Compound; Symmetry; System; Method; Remark; Result
AgIn2PSe2; I-4m2, No. 119; substitutional N on the Se site (NSe); HSE06; further charges may be stable; "acceptor ionization energy (0/-1) 0.39 eV; acceptor level (0/-1) below E_c 0.46 eV"
Na5Hf2F13; C2/m, No. 12; F self-interstitial (F_i); r2SCAN with HSE06 band edges; further charges may be stable; "acceptor ionization energy (0/-1) 3.52 eV; acceptor level (0/-1) below E_c 5.51 eV"
bixbyite In2O3; Ia-3; Mo on In's site next to interstitial O; HSE06; -; "transition level (+3/+1) above E_v 1.17 eV; transition level (+3/+1) below E_c 1.43 eV; donor level (+1/0) above E_v 2.33 eV; donor ionization energy (+1/0) 0.28 eV"
Rb2Hg3S4; Ibam, No. 72; S on the Hg site (SHg); HSE06; "further charges may be stable; From another starting structure this defect rearranged the whole cell, so a lower form exists, its energies are upper limits, and its levels may be wrong"; "double donor level (+2/+1) above E_v 0.83 eV; double donor level (+2/+1) below E_c 1.89 eV; donor level (+1/0) above E_v 1.02 eV; donor ionization energy (+1/0) 1.71 eV"
CuBSeS; Cc, No. 9; substitutional Mg on the Cu site (MgCu); r2SCAN with HSE06 band edges; -; "transition level (+1/-1) above E_v 1.94 eV; transition level (+1/-1) below E_c 0.44 eV"
MoO3; P6_3/m, No. 176; substitutional Sb on the Mo site (SbMo); r2SCAN with HSE06 band edges; -; "double donor level (+2/+1) above E_v 1.22 eV; double donor level (+2/+1) below E_c 3.10 eV; donor level (+1/0) above E_v 1.51 eV; donor ionization energy (+1/0) 2.81 eV; acceptor ionization energy (0/-1) 2.68 eV; acceptor level (0/-1) below E_c 1.64 eV"
cubic CdTe; -; cadmium divacancy (VCd–VCd); r2SCAN; v_Cd–v_Cd can rearrange into a lower defect; triple acceptor level (-2/-3) above E_v 0.93 eV
periclase (MgO); -; vacancy–Li complex (VO–LiMg); HSE06; -; "donor level (+1/0) above E_v 3.24 eV; donor ionization energy (+1/0) 3.30 eV; acceptor ionization energy (0/-1) 4.45 eV; acceptor level (0/-1) below E_c 2.09 eV"
a-Si40N40O20; -; substitutional Ir on the Si site (IrSi), mean over sites; r2SCAN; "the same calculation in HSE06 failed its lab check in oxides; a learned potential made the glass"; "donor level (+1/0) above E_v 0.41 eV; acceptor ionization energy (0/-1) 1.54 eV; double acceptor level (-1/-2) above E_v 2.62 eV"
InGeTe3; P-31m, No. 162; substitutional As on the Te site (AsTe); HSE06; further charges may be stable; "transition level (+2/-1) above E_v 0.25 eV; transition level (+2/-1) below E_c 0.80 eV"
orthorhombic MgSiN2; -; Si on the Mg site (SiMg); r2SCAN with HSE06 band edges; -; "transition level (+2/0) above E_v 3.86 eV; transition level (+2/0) below E_c 1.67 eV; acceptor ionization energy (0/-1) 4.79 eV; acceptor level (0/-1) below E_c 0.74 eV; double acceptor level (-1/-2) above E_v 5.00 eV; double acceptor level (-1/-2) below E_c 0.53 eV"
a-Sc40O60; -; Al interstitial (Al_i), mean over sites; r2SCAN; "the same calculation in HSE06 failed its lab check; a learned potential made the glass"; "triple donor level (+3/+2) above E_v 3.76 eV; double donor level (+2/+1) above E_v 3.27 eV; transition level (+3/+1) above E_v 3.52 eV"
Cu2WO4; P-1, No. 2; substitutional C on the O site (CO), site 2i at 0.13 0.66 0.6; HSE06; -; "donor level (+1/0) above E_v 0.34 eV; donor ionization energy (+1/0) 2.00 eV; acceptor ionization energy (0/-1) 0.56 eV; acceptor level (0/-1) below E_c 1.78 eV; double acceptor level (-1/-2) above E_v 1.67 eV; double acceptor level (-1/-2) below E_c 0.66 eV"
ZnGaAlO4; Imma, No. 74; substitutional Li on the Zn site (LiZn); r2SCAN with HSE06 band edges; further charges may be stable; "acceptor ionization energy (0/-1) 1.01 eV; acceptor level (0/-1) below E_c 4.09 eV"
CaSc2TiO6; R3, No. 146; substitutional Li on the Ca site (LiCa); HSE06; -; "transition level (+1/-1) above E_v 1.06 eV; transition level (+1/-1) below E_c 4.14 eV"
InSb2S4Cl; C2/m, No. 12; substitutional Mn on the In site (MnIn); HSE06; -; "donor level (+1/0) above E_v 0.31 eV; donor ionization energy (+1/0) 1.89 eV; acceptor ionization energy (0/-1) 0.60 eV; acceptor level (0/-1) below E_c 1.60 eV"
4H-SiC; -; N–H complex (N_i–H_i); r2SCAN; -; donor level (+1/0) above E_v 0.31 eV
Ca2ZrO4; Pbam, No. 55; Ca on the Zr site (CaZr); DD-RSH-CAM; further charges may be stable; "double acceptor level (-1/-2) above E_v 2.53 eV; double acceptor level (-1/-2) below E_c 4.42 eV"
Na2CaP2S6·8H2O; C2/c, No. 15; substitutional F on the O site (FO); DD-RSH-CAM; -; "transition level (+1/-1) above E_v 3.25 eV; transition level (+1/-1) below E_c 2.76 eV"
KNaSmTaO5; P4/nmm, No. 129; substitutional Ti on the Ta site (TiTa); r2SCAN with HSE06 band edges; 4f levels left out; "acceptor ionization energy (0/-1) 1.49 eV; acceptor level (0/-1) below E_c 3.59 eV"
SrGa2Ge2O8; P2_1/c, No. 14; substitutional Mg on the Ga site (MgGa), site 4e at 0.43 0.08 0.73; HSE06; -; "acceptor ionization energy (0/-1) 1.22 eV; acceptor level (0/-1) below E_c 3.93 eV"
ilmenite-type LiNbO3; -; substitutional N on the O site (NO); HSE06; further charges may be stable; "transition level (+3/-1) above E_v 2.46 eV; transition level (+3/-1) below E_c 3.03 eV"
CdZnTe2; Cm, No. 8; vacancy on the Cd sublattice (VCd), site 2a at 0.24 0 0.91; r2SCAN+rVV10 with HSE06 band edges; further charges may be stable; "double acceptor level (-1/-2) above E_v 0.72 eV; double acceptor level (-1/-2) below E_c 1.11 eV"
chalcopyrite MgSnSb2; -; substitutional Al on the Sn site (AlSn); r2SCAN+rVV10 with HSE06 band edges; -; "acceptor ionization energy (0/-1) 0.02 eV; acceptor level (0/-1) below E_c 1.00 eV"